First-principles data

Crystal	Space group	Functional	G0W0-BSE energy of the first direct exciton [eV]	Calculated exciton binding energy included in the optical gap [eV]
Na2ZrWN4	I-4	G0W0 with the Bethe-Salpeter equation (from r2SCAN)	3.49	0.49